When antifluorite K2S (carriers: holes) is calculated with a thermal average over PBEsol's bands (fitted to HSE06's, with spin-orbit coupling), the conductivity effective mass of holes from the HSE06 band structure is 16.975 mₑ.